Simulation summary

According to r2SCAN+rVV10 with HSE06 band edges, the F-43m HfPdSn(110)/F-43m aluminum arsenide (110) heterojunction has a valence offset (film less substrate) of 0.791 eV and a conduction offset (film less substrate) of -0.608 eV.
According to r2SCAN+rVV10, the F-43m copper(I) iodide (110)/I-42d silver indium selenide (110) heterojunction (remark: not checked against measurements) has a valence offset (film less substrate) of 0.76 eV and a conduction offset (film less substrate) of 1.95 eV.